First-principles data

1. PbTa2O6 [Pnma]: DFT (PBEsol) unit cell volume 478.8 Å³, number of formula units Z 4
2. Al12Cr [Im-3, No. 204]: r2SCAN meta-GGA unit-cell volume (26 atoms) 412.8 Å³